First-principles data

We ran r2SCAN on tetragonal BaLa<sub>2</sub>ZnO<sub>5</sub> (No. 140) and found that its electronic dielectric constant is 4.46, its ionic contribution to the dielectric constant is 26.5, its refr. index is 2.11, its birefringence is 0.027, its reflectance in the transparent region below the gap is 0.128 and its α<sub>e</sub> is 17.7 Å³ per formula unit.
We ran r2SCAN on CsKAgF5 (Pmmm) (3 + 3 superlattice) and found that its formation energy from the elements is -2.15 eV per atom.
We ran the study of doping limits (r²SCAN, against HSE06's band edges) on triclinic Sr<sub>3</sub>Ga<sub>3</sub>N<sub>5</sub> (No. 2) and found that its n-type doping limit (E<sub>CBM</sub> − E<sub>F</sub>) is -0.10 eV.
When holes in the valence band of ordered Hf<sub>0.5</sub>Zr<sub>0.5</sub>O<sub>2</sub> (No. 2) is calculated with PBEsol on HSE06 bands, the drift mobility μ<sub>d</sub> at T = 300 K is 5.2 cm²/Vs, the weighted mobility (T = 300 K) is 35 cm²/Vs, the diffusion coefficient D at 300 K is 0.13 cm²/s, the carrier momentum relaxation time τ<sub>m</sub> at T = 300 K is 7.3 fs, the percentage of resistivity due to acoustic-phonon scattering, rounded to the nearest 5 percent is 15 and the conductivity mass (300 K) is 2.5 m_e.
We ran r²SCAN with spin-orbit coupling on tetragonal digallium pentatelluride (No. 87) and found that its electronic band gap (r2SCAN meta-GGA, SOC included) is 1.14 eV.
We ran r²SCAN+D3(BJ) on an isolated sheet of orthorhombic ordered MoS<sub>0.5</sub>Se<sub>1.5</sub> (No. 26) (1 layer) and found that its cleavage energy E<sub>cl</sub> is 0.45 J/m2.
We ran r2SCAN on orthorhombic Mo<sub>2</sub>CuGa<sub>5</sub> (No. 65) and found that its real permittivity ε′ at 633 nm is 25 and its imaginary permittivity ε″ at 633 nm is 19.
We ran r²SCAN with HSE06 band edges on Cr<sub>Y</sub> in orthorhombic YBO<sub>2</sub>Se (No. 36) (in the growth that favours it most) (remark: further charges may be stable) and found that its formation energy at the VBM for charge state +3 is 2.68 eV, its formation energy at the VBM for charge state +2 is 2.17 eV, its formation energy at the VBM for charge state +1 is 2.16 eV, its formation energy at the VBM for charge state 0 is 1.91 eV, its formation energy at the VBM for charge state -1 is 3.63 eV and its formation energy at the VBM for charge state -2 is 6.84 eV.
We ran r2SCAN on the orthorhombic Ba<sub>3</sub>AgCdS<sub>3</sub>F<sub>3</sub>(111) surface (No. 25) and found that its surface energy is 0.64 J/m2.
When rhombohedral Mg<sub>2</sub>SbN (No. 166) is calculated with r2SCAN, the density of states at the Fermi level is 0.10 per eV per atom.
When Zn2NiMn3O8 (C2/m) is calculated with r²SCAN+U, the bulk/shear modulus ratio is 2.65, the longitudinal elastic wave velocity (v<sub>l</sub>) is 7.04 km/s, the sound velocity v<sub>T</sub> (shear mode) is 3.53 km/s, the mean acoustic wave velocity is 3.96 km/s, the θ<sub>D</sub> is 539 K and the lower limit of lattice thermal conductivity is 1.6 W/mK.
When CoRhPt2 (P4mm) is calculated with r2SCAN, the Drude plasma energy ħΩ_p is 7.06 eV, the root mean square (RMS) electron velocity on the Fermi surface is 5.71 ×10⁵ m/s, the ρλ is 6.37 ×10⁻¹⁶ Ω m², the ω<sub>p</sub>,min is 5.81 eV, the Drude plasma energy (maximum over directions) is 7.61 eV and the figure of merit ρλ along the optimal transport axis is 5.48 ×10⁻¹⁶ Ω m².
We ran r2SCAN on the (100) surface of Ti4Fe (I4/m) (10.6 Å film) and found that its DOS near E<sub>F</sub> (about ±0.2 eV) is 1.164 states/eV per atom.
When FeAuBr3Cl (P1) is calculated with r²SCAN+U+rVV10, the effective mass of electrons is 22.00 m_e.
When tetragonal Ca<sub>3</sub>Ag<sub>2</sub>In (No. 123) is calculated with r2SCAN, the L* value is 78, the color coordinate a* is 8, the b* value is 4 and the C*<sub>ab</sub> is 9.
We ran r²SCAN+rVV10 on KF·4H2O (P21/c) and found that its m<sub>h</sub>* along b is 41 m_e.
We ran r²SCAN+rVV10 on 413 MAX phase AlTi<sub>4</sub>N<sub>3</sub>(0001)/monoclinic LaNbO<sub>4</sub>(22-1) and found that its shortest interatomic distance across the interface is 1.98 Å and its interfacial dipole is 1.31 eV.
When monoclinic ordered Ba<sub>1.5</sub>Sr<sub>0.5</sub>Au (No. 12) is calculated with r²SCAN+rVV10, the magnetization is 0.011 T and the spin polarization ratio at the Fermi level is 3 %.
When the tetragonal Ca<sub>3</sub>ZnO<sub>4</sub>(112) surface (No. 123) (outermost layer CaO, subsurface CaZnO<sub>2</sub>) is calculated with r2SCAN, the filled surface-state position with respect to the VB maximum is 0.35 eV and the direction-averaged surface stress (tensile positive) is 0.2 N/m.
We ran r²SCAN+rVV10 on a random substitutional alloy of InPAs (51.1% As) (No. 216) and found that its E<sub>mix</sub> is 3.9 meV/atom, its enthalpic interaction parameter is 0.031 eV per shared site, its density ρ is 5.21 g cm⁻³ and its volume expansion relative to Vegard's rule is -0.1 %.
We ran r2SCAN on Cl substituting for O (next to 1 Mg and 3 Mo) in MgMo2O5 (Cmcm) (1 in 30) (remark: doubtful: the cells may differ in a second way, such as a distortion that only some of them made, so their differences needn't come from the stated change) and found that its volume change per atom is 2.057 %.
We ran r2SCAN on monoclinic Zr<sub>3</sub>Bi (No. 11) and found that its Drude plasma energy ħΩ_p is 2.66 eV, its root mean square (RMS) electron velocity on the Fermi surface is 2.83 ×10⁵ m/s, its ρλ is 20.9 ×10⁻¹⁶ Ω m², its ω<sub>p</sub>,min is 1.96 eV, its Drude plasma energy (maximum over directions) is 2.97 eV and its figure of merit ρλ along the optimal transport axis is 16.8 ×10⁻¹⁶ Ω m².
We ran r2SCAN on monoclinic CsRuV<sub>2</sub>O<sub>8</sub> (No. 12) and found that its E<sub>hull</sub> is 9 meV/atom, its energy of cohesion is 5.35 eV per atom and its density ρ is 3.67 g cm⁻³.
We ran SevenNet-l3i5 (machine-learned potential) on Ti4Ru5Al (P4/mmm) (-1.2% uniaxial strain along [100]) and found that its strain energy E<sub>s</sub> is 1.591 meV/atom and its uniaxial stress (tension positive) is -2.937 GPa.